Simulation summary

Formula	Symmetry	Method	Result
BaAu₃	No. 166	vdW-DF-cx	N(E) within ~0.2 eV of E_F 0.295 states/eV per atom
I4/mcm Zr2Ni(110) on Fm-3m Pt(111)	-	r2SCAN+rVV10	work of separation (WoS) 5.50 J m-2; shortest interfacial contact distance 2.58 Å; work function difference (Zr₂Ni minus Pt) -2.39 eV